We ran r²SCAN+rVV10 on Ga2SbAs (space group I-42d) and found that its unit cell volume is 405.1 Å³ and its number of formula units Z is 4.